Simulation summary

Sr5Ca3MnFe7O24 (Cm) by HSE06 -> computed Eg (one spin channel) 1.89 eV
MgPtSbO6 (P-31c) by HSE06 -> computed Eg (one spin channel) 4.37 eV
ordered Sr0.8Ca0.2FeO3 (P4/m) by HSE06 -> computed Eg (one spin channel) 1.84 eV
MnSb3(PO4)4 (Pm) by HSE06 -> computed Eg (one spin channel) 3.26 eV
Ba2Rh3O9 (I23) by HSE06 -> computed Eg (one spin channel) 3.69 eV
CsNpSeF2 (Cmcm) by HSE06 -> computed Eg (one spin channel) 3.21 eV
Tl2NiBr6 (Fm-3m) by HSE06 -> computed Eg (one spin channel) 1.68 eV
NiCo3As3S5 (R3) by HSE06 -> computed Eg (one spin channel) 2.42 eV